r2SCAN gives Na2ThP2 (space group P-3m1, #164) a formation energy of -1.05 eV per atom.

RPA@r2SCAN predicts that ScAgTe2 (space group P-3m1, #164) has a formation energy of -0.91 eV per atom.

r2SCAN+rVV10 predicts that La2ZnP (space group Cmcm, #63) has a formation energy of -1.02 eV per atom.

MACE-MPA-0 (machine-learned potential) gives Ba4CuAgAu8Sb6 (space group I-42m) a formation energy of -0.57 eV per atom.

r2SCAN gives scandium oxysulfide (space group P-3m1, #164) a formation energy of -3.35 eV per atom. In experiments on Sc2O2S (hexagonal, P63/mmc), the formation enthalpy is -1828 kJ/mol (298 K).

B3LYP gives spinel cadmium chromium selenide a formation energy of -0.86 eV per atom.

r2SCAN+rVV10 gives mercury monohydride (space group Fddd, #70) a formation energy of 0.09 eV per atom.

PET-OMat-S (machine-learned potential) predicts that Cd4STe3 (space group R3m) has a formation energy of -0.47 eV per atom.